Within SevenNet-0 (machine-learned potential), CaAg₂SiO₄ in I-42m is found to have a unit cell volume (16 atoms) of 221.1 Å³.

Ag₅Zr in P-62m was studied in SOGGA11, where its unit cell volume (6 atoms) equals 113.8 Å³.

Within r2SCAN, NiCo₂V₃Si₃ in P3m1 is found to have a unit cell volume (9 atoms) of 119.9 Å³.

Within PBEsol, Ag₈TaZr in C2/m is found to have a unit cell volume (20 atoms) of 341.8 Å³.

Within LDA, β-silicon carbide is found to have a unit cell volume (Z = 4) of 80.89 Å³.

Within r2SCAN+rVV10, AgGe₇Te₁₆ in I-4 is found to have a unit cell volume of 1528 Å³, a number of formula units Z of 2 and a volume per atom of 31.83 Å³.

LiNi2Cu9 in P-3m1 was studied in r2SCAN+rVV10, where its unit cell volume equals 133.2 Å³, its number of atoms in the cell equals 12 and its volume per atom equals 11.10 Å³.

Cr₄MgCaO₈ in F-43m was studied in PBEsol (remark: not the ground state), where its unit cell volume equals 613.5 Å³, its number of formula units Z equals 4 and its volume per atom equals 10.96 Å³.